Simulation summary

C [No. 227], holes
functional: PBEsol on HSE06 bands + spin-orbit coupling
total density-of-states effective mass at 300 K: 1.2 m0
effective density of states (300 K): 3.1 ×10¹⁹ per cm³
modeled Seebeck coefficient at a carrier concentration of 1 × 10¹⁸ cm⁻³ and 300 K: 480 μV/K
modelled peak thermoelectric power factor at 300 K: 420 μW/(cm K²)
high-frequency dielectric constant: 5.30
static dielectric constant: 5.3